Calculated properties

With r2SCAN, we obtain for AuAg₁₄Pd [Amm2, no. 38] an energy above hull of 6 meV/atom, a cohesive energy of 3.01 eV/atom, a states at Fermi level of 0.30 per eV per atom, an unenhanced Sommerfeld coefficient of 11.4 mJ/(mol K²), a density of 10.99 g/cm³ and a formation energy with spin-orbit coupling of -0.030 eV/atom.
With r2SCAN, we obtain for 3R-Co₇Gd₂ an energy above hull of 2 meV/atom, a cohesive energy of 4.65 eV/atom, a states at Fermi level of 0.98 per eV per atom, an unenhanced Sommerfeld coefficient of 20.79 mJ/(mol K²) and a density of 9.23 g/cm³.
With r2SCAN, we obtain for HfZr3In2C2 [P3m1] an energy above hull of 1 meV/atom, a cohesive energy of 6.26 eV/atom, a states at Fermi level of 0.25 per eV per atom, an unenhanced Sommerfeld coefficient of 4.72 mJ/(mol K²), a density of 8.05 g/cm³ and a formation energy with spin-orbit coupling of -0.831 eV/atom.
With r2SCAN, we obtain for AuPt₄La₅ [Immm, no. 71] an energy above hull of 31 meV/atom, a cohesive energy of 5.75 eV/atom, a states at Fermi level of 0.49 per eV per atom, an unenhanced Sommerfeld coefficient of 11.5 mJ/(mol K²), a density of 10.04 g/cm³ and a formation energy with spin-orbit coupling of -1.125 eV/atom.
With r2SCAN, we obtain for Cu₂Pt₅Pd₅ [C2/m, no. 12] an energy above hull of 22 meV/atom, a cohesive energy of 4.79 eV/atom, a states at Fermi level of 1.27 per eV per atom, an unenhanced Sommerfeld coefficient of 36.0 mJ/(mol K²), a density of 15.56 g/cm³ and a formation energy with spin-orbit coupling of -0.072 eV/atom.
With r2SCAN, we obtain for AgGa3(BO3)4 [R32] an energy above hull of 86 meV/atom, a cohesive energy of 5.53 eV/atom, a states at Fermi level of 0.11 per eV per atom, an unenhanced Sommerfeld coefficient of 5.4 mJ/(mol K²) and a density of 4.80 g/cm³.
Calculations on Ag₃Ca₃SbAs₂ [P6̄2m, no. 189] with r2SCAN yield an energy above hull of 0.0 meV/atom, a cohesive energy of 3.45 eV/atom, a states at Fermi level of 0.003 per eV per atom, an unenhanced Sommerfeld coefficient of 0.072 mJ/(mol K²), a density of 5.88 g/cm³ and a formation energy with spin-orbit coupling of -0.874 eV/atom.
With r2SCAN, we obtain for MnNi3Cu4 [C2/m] an energy above hull of 88 meV/atom, a cohesive energy of 4.11 eV/atom, a states at Fermi level of 0.54 per eV per atom, an unenhanced Sommerfeld coefficient of 10.16 mJ/(mol K²) and a density of 8.92 g/cm³.
Calculations on Nb₆TaHf [Amm2, no. 38] with r2SCAN yield an energy above hull of 38 meV/atom, a cohesive energy of 6.58 eV/atom, a states at Fermi level of 1.35 per eV per atom, an unenhanced Sommerfeld coefficient of 25.44 mJ/(mol K²), a density of 10.29 g/cm³ and a formation energy with spin-orbit coupling of 0.033 eV/atom.
Calculations on AlTa₄Ge [I422, no. 97] with r2SCAN yield an energy above hull of 43 meV/atom, a cohesive energy of 6.86 eV/atom, a states at Fermi level of 0.53 per eV per atom, an unenhanced Sommerfeld coefficient of 7.44 mJ/(mol K²), a density of 13.53 g/cm³ and a formation energy with spin-orbit coupling of -0.330 eV/atom.
Calculations on Cm₂SeS [R3̄m, no. 166] with r2SCAN yield an energy above hull of 0.0 meV/atom, a cohesive energy of 5.29 eV/atom, a states at Fermi level of 0.39 per eV per atom, an unenhanced Sommerfeld coefficient of 1.11 ×10⁻⁴ k_B/K per atom, a density of 10.57 g/cm³ and a net moment of 0.00 μB per formula unit.
Calculations on Pt₂Mg₃Ca₂ [C2/m, no. 12] with r2SCAN yield an energy above hull of 26 meV/atom, a cohesive energy of 3.69 eV/atom, a states at Fermi level of 0.47 per eV per atom, an unenhanced Sommerfeld coefficient of 7.70 mJ/(mol K²), a density of 5.79 g/cm³ and a formation energy with spin-orbit coupling of -0.712 eV/atom.